| crystal | symmetry | system | functional | remark | result |
|---|---|---|---|---|---|
| NiPtIn4 | P4/mmm, #123 | - | r2SCAN | - | elastic stiffness C11 144 GPa; elastic stiffness C12 74.2 GPa; elastic stiffness C13 77.1 GPa; elastic stiffness C33 152 GPa; elastic stiffness C44 36.9 GPa; elastic stiffness C66 37.3 GPa |
| RbCeBe2Cl8 | R-3 | - | r²SCAN+U | - | electron DOS effective mass 27 m0; N_c at 300 K 3.5e+21 cm⁻³; ΔE to next CB (same spin) 0.00 eV; separation between the spin-up and spin-down conduction band minima 0.86 eV; hole density-of-states effective mass 22 m0; N_V (300 K) 2.7e+21 cm⁻³ |
| ScNb3C2P2 | P3m1, #156 | +0.5% [1-100] uniaxial strain | PBEsol+DMFT | - | theoretical electronic band gap 0.00 eV |
| CrW3S8 | P-6m2 | at 600 K | r²SCAN+rVV10 | metallic, and in good metals electrons carry most of the heat; the lattice part leaves out scattering by electrons, so may be too high | lattice thermal conductivity κ_L of an individual 100 nm crystallite along the a axis 32 W/m·K; b-axis lattice thermal conductivity of a single 100 nm grain 32 W/m·K; intragrain lattice thermal conductivity along c for a grain size of 100 nm 0.31 W/m·K |